r²SCAN+U+rVV10 predicts that tungsten tetrachloride (Ccc2) has a conventional cell volume of 1012 Å³ and a number of atoms in the cell of 40.

hybrid DFT (HSE06) predicts that Li6Sn2SiF18 (P3) has a conventional cell volume of 301.4 Å³, a number of atoms in the cell of 27 and a volume per atom of 11.16 Å³.

DFT-LDA gives NaPbSb (P4/nmm) a cell volume V of 190.6 Å³ and a number of atoms in the cell of 6.

DFT (r2SCAN) gives CaReSiO5 (C2/c) a cell volume V of 384.0 Å³ and a number of formula units Z of 4.

DFT (r2SCAN) gives Sr6Pd3Pt (P21/m) a unit-cell volume (Z = 2) of 658.4 Å³.

DFT (r2SCAN) predicts that AgTaS3 (R3c) has a unit cell volume (hexagonal axes) of 612.3 Å³ and a number of atoms in the cell of 30.

DFT (PBEsol) predicts that L12 SnPd3 has a cell volume V (4 atoms) of 62.79 Å³.

PET-OMAD-S (machine-learned potential) predicts that TaNb3P4 (C2) has a conventional cell volume of 248.6 Å³ and a number of atoms in the cell of 16.

r²SCAN+rVV10 predicts that ErAsTe (Pnma) has a volume of the conventional unit cell (12 atoms) of 292.0 Å³.

DFT (PBEsol) predicts that SnGe3 (R3m) has a unit-cell volume (hexagonal axes) of 309.2 Å³ and a number of formula units Z of 3.

MACE-MPA-0 (machine-learned potential) gives calcite-type ScBO3 (R-3c) a unit cell volume (hexagonal axes) of 309.4 Å³ and a number of atoms in the cell of 30.

hybrid DFT (HSE06) gives LiBa4CuC2O10 (I-42m) a unit-cell volume (36 atoms) of 508.0 Å³.

SevenNet-l3i5 (machine-learned potential) predicts that Fe2Co2Ni (R3m) has a unit-cell volume (hexagonal axes, Z = 3) of 168.0 Å³.

GFN1-xTB (tight binding) gives HfSi5N8 (Pm) a unit cell volume of 168.4 Å³, a number of atoms in the cell of 14 and a volume per atom of 12.03 Å³.

DFT (r2SCAN) gives SrCaMg2Sn2 (P3m1) a volume of the conventional unit cell of 169.9 Å³ and a number of formula units Z of 1.

DFT (r2SCAN) predicts that InSiO3 (P-31m) has a conventional cell volume of 135.0 Å³ and a number of atoms in the cell of 10.

DFT (PBEsol) predicts that CoPdB2 (Pmc21) has a unit-cell volume (8 atoms) of 71.48 Å³.

rev-vdW-DF2 predicts that TePCl (P3m1) has a unit cell volume (3 atoms) of 73.95 Å³ and a volume per atom of 24.65 Å³.

DFT (PBEsol) predicts that In3GaAlAs5 (Imm2) has a unit cell volume of 517.7 Å³, a number of formula units Z of 2 and a volume per atom of 25.88 Å³.

DFT (r2SCAN) gives Ta8Al7 (P42/mnm) a cell volume V of 506.7 Å³ and a number of formula units Z of 2.

PET-OMat-S (machine-learned potential) gives La2Pd (Pnma) a volume of the conventional unit cell of 353.6 Å³, a number of atoms in the cell of 12 and a volume per atom of 29.47 Å³.

AM05+U gives Hg4Zn2S3Se3 (P3m1) a volume of the unit cell of 300.8 Å³ and a number of formula units Z of 1.

DFT (r2SCAN) predicts that LiAgSb (F-43m) has a unit-cell volume (Z = 4) of 259.4 Å³.

DFT (PBEsol) predicts that Pt2AuIn (P4/mmm) has a unit cell volume of 65.80 Å³ and a number of atoms in the cell of 4.

r²SCAN+rVV10 predicts that Al2Ge4O10(O2) (P-1) has a volume of the unit cell (Z = 1) of 226.3 Å³.

DFT (r2SCAN) predicts that lanthanum gallium garnet (Ia-3d) has a volume of the unit cell (Z = 8) of 2030 Å³ and a volume per atom of 12.69 Å³.

DFT (PBE) predicts that TiGe (P63/mmc) has a conventional cell volume of 86.79 Å³ and a number of formula units Z of 2.

PET-OMAD-S (machine-learned potential) gives rocksalt calcium sulfide (Fm-3m) a volume of the conventional unit cell of 178.8 Å³ and a number of atoms in the cell of 8.

PET-OMat-S (machine-learned potential) predicts that cubic lithium sulfide has a unit-cell volume (Z = 4) of 184.9 Å³.

AM05 predicts that PbSi5Ge6 (P3m1) has a unit cell volume (Z = 1) of 275.8 Å³ and a volume per atom of 22.98 Å³.

DFT (r2SCAN) gives Ti4NbN5 (Fmmm) a unit-cell volume of 392.0 Å³ and a number of atoms in the cell of 40.

rSCAN predicts that MgBeSn2As4 (I-4) has a unit cell volume (16 atoms) of 396.7 Å³.